- Ba6ScPbO2 (space group P4/mmm), P4/mmm order with 33% unlike pairs: PET-OMat-S (machine-learned potential) energy relative to the Fm-3m ordering -9.531 meV per atom
- AgSbH6 (space group #123), P4/mmm atomic arrangement with 33% mixed pairs: WC (remark: doubtful: it includes the strain energy of another functional's geometry) energy relative to the Fm-3m ordering 64.67 meV per atom